Simulation summary

| compound | space group | method | remark | result |
|---|---|---|---|---|
| CaCuOTe | Pmmm, #47 | MACE-MPA-0 (machine-learned potential) | - | conventional cell volume 92.49 Å³; number of atoms in the cell 4; volume per atom 23.12 Å³ |
| strontium nickel phosphide SrNi4P2 | Cmmm, #65 | PET-OMat-S (machine-learned potential) | - | conventional cell volume 210.9 Å³; number of atoms in the cell 14; volume per atom 15.06 Å³ |
| intermetallic Sm2Co5Ga2 | R-3m, #166 | r²SCAN | - | unit cell volume (hexagonal axes) 830.0 Å³; number of formula units Z 6; volume per atom 15.37 Å³ |
| half-Heusler HfPdSn | - | r2SCAN+D4 | - | cell volume V 251.3 Å³; number of formula units Z 4 |
| InSbO4 | P21/c, #14 | r2SCAN+D3(BJ) | - | volume of the unit cell 145.5 Å³; number of formula units Z 2; volume per atom 12.12 Å³ |
| cerium copper oxide Ce9Cu2O20 | I41/a, #88 | r2SCAN+U | - | volume of the unit cell (124 atoms) 1627 Å³ |
| barium tantalum iridium selenide Ba2TaIrSe6 | P-3m1, #164 | GGA-PBEsol | - | volume of the unit cell (10 atoms) 252.6 Å³ |
| elpasolite Cs2LiLaCl6 | - | r2SCAN+rVV10 | - | cell volume (40 atoms) 1197 Å³; volume per atom 29.92 Å³ |
| YSi | P21/m | HSE | - | volume of the unit cell 86.17 Å³; number of formula units Z 2 |
| Zr6CoAlSb | P-62c | MACE-MPA-0 (machine-learned potential) | doubtful: it relaxed to a cell whose proportions differ from the given one's by over 8% | conventional cell volume (Z = 2) 370.2 Å³ |
| magnesium zinc selenide MgZn2Se3 | P3m1, #156 | GGA-PBE | - | unit-cell volume (12 atoms) 296.8 Å³ |
| calcium tantalum oxide Ca2Ta2O7 | Fd-3m, #227 | r²SCAN | - | conventional cell volume 1135 Å³; number of atoms in the cell 88; volume per atom 12.90 Å³ |
| Al5PBi2Sb2 | R3m, #160 | r²SCAN | - | unit cell volume (hexagonal axes, 30 atoms) 856.9 Å³ |
| NaV6Se8 | R-3 | r2SCAN+rVV10 | - | unit cell volume (hexagonal axes) 919.4 Å³; number of atoms in the cell 45; volume per atom 20.43 Å³ |
| calcium cobalt boride CaCo3B2 | P6/mmm, #191 | DFT-LDA | - | unit cell volume 60.64 Å³; number of formula units Z 1 |
| tantalum niobium telluride Ta5NbTe8 | Pm, #6 | r²SCAN | - | cell volume V 367.4 Å³; number of atoms in the cell 14 |
| strontium yttrium silver sulfide Sr2YAg5S6 | C2/m, #12 | r²SCAN | - | cell volume V (Z = 2) 619.4 Å³; volume per atom 22.12 Å³ |
| Mn12Si3Ge | Pm-3m, #221 | r2SCAN+rVV10 | doubtful: the cell isn't fully relaxed | unit cell volume 173.8 Å³; number of atoms in the cell 16 |
| graphite (C) | P63/mmc | r2SCAN+rVV10 | - | volume of the unit cell (4 atoms) 34.77 Å³ |
| Rb2In2As2O | C2/m, #12 | HSE | - | cell volume V (Z = 2) 392.6 Å³ |
| sodium nickel oxide Na2NiO2 | I4/mmm, #139 | GGA-PBEsol | not the ground state | unit cell volume 139.1 Å³; number of formula units Z 2 |
| LuSc2AlN4 | I-4m2 | PET-MAD-S 1.6 (machine-learned potential) | - | unit cell volume 178.3 Å³; number of atoms in the cell 16; volume per atom 11.14 Å³ |
| Li3CoNi4O8 | C2/m | PBE+U | - | unit-cell volume 279.7 Å³; number of formula units Z 2 |
| Zn4Si3GeN8 | P1, #1 | MACE-MPA-0 (machine-learned potential) | - | cell volume 174.9 Å³; number of formula units Z 1; volume per atom 10.93 Å³ |
| Rb2ZrI3Br3 | R-3m, #166 | r²SCAN | - | conventional cell volume (hexagonal axes) 2174 Å³; number of formula units Z 6 |
| LiRuTeO6 | P-31c | r²SCAN | - | volume of the conventional unit cell 211.1 Å³; number of formula units Z 2; volume per atom 11.73 Å³ |
| intermetallic YScAu2Sn2 | P3m1, #156 | PET-MAD-S 1.6 (machine-learned potential) | - | unit-cell volume (Z = 1) 135.3 Å³ |
| intermetallic TaAg2 | Cmcm, #63 | HISS | - | unit cell volume 207.7 Å³; number of formula units Z 4 |
| beryllium titanium oxide Be4Ti2O7 | Cmc21, #36 | r²SCAN | - | conventional cell volume (52 atoms) 449.8 Å³ |
| NiAs-type NbS | P63/mmc | PET-OMat-S (machine-learned potential) | - | unit cell volume (4 atoms) 62.78 Å³; volume per atom 15.70 Å³ |
| potassium thallium magnesium bromide KTlMgBr4 | P21/m, #11 | r2SCAN+rVV10 | - | unit cell volume (Z = 2) 466.3 Å³; volume per atom 33.31 Å³ |
| indium selenide In2Se5 | I4/m, #87 | r²SCAN | - | volume of the conventional unit cell (Z = 2) 393.4 Å³ |